Calculated properties

NaB3O5 (P21/c) | r2SCAN+rVV10 | volume of the conventional unit cell 349.9 Å³ | number of atoms in the cell 36
CaCu2O3 (C2/c) | r2SCANh | volume of the conventional unit cell (96 atoms) 1101 Å³
Ni5Ir4 (No. 139) | PET-OMat-S (machine-learned potential) | volume of the unit cell (Z = 2) 232.2 Å³
BN (boron nitride) (No. 187) | r2SCAN+rVV10 | unit-cell volume (4 atoms) 35.23 Å³ | volume per atom 8.808 Å³